Calculated properties

According to r²SCAN, Zr2GaAl2 intermetallic in Fdd2 has a heat of formation of -0.61 eV/atom.

According to r²SCAN, Tl2ZnPu3O12 in C2/m has a heat of formation of -2.07 eV/atom.

At the r²SCAN level, Hf2CSb in R-3m shows a heat of formation of -0.76 eV/atom.

According to SCAN+rVV10, Cu10AlPt intermetallic in P-62m has a heat of formation of -0.14 eV/atom.

According to r2SCAN+rVV10, C10H6N4O4S2 in P21/c has a heat of formation of -0.01 eV/atom.

According to r2SCAN+rVV10, Rb2Pt(OH)6 in P-3 has a heat of formation of -1.23 eV/atom.

According to GGA-PBEsol, Ta2AlC MAX phase has a heat of formation of -0.58 eV/atom.

At the BEEF-vdW, with its ensemble's spread level, half-Heusler hafnium nickel stannide in F-43m shows a heat of formation of -0.56 eV/atom.

At the DFT-LDA level, CdMg2Se2Te in Cmc21 (remark: doubtful: it includes the strain energy of another functional's geometry) shows a heat of formation of -0.86 eV/atom.

At the r²SCAN level, Yb2Pt(BO3)2 in P-1 shows a heat of formation of -2.58 eV/atom.

At the GGA-PBEsol level, SrPd2SiAs in I4mm shows a heat of formation of -0.83 eV/atom.

According to MS1, Pb3Cd2Sn3S8 (lead cadmium tin sulfide) in Cm (remark: doubtful: it includes the strain energy of another functional's geometry) has a heat of formation of -0.41 eV/atom.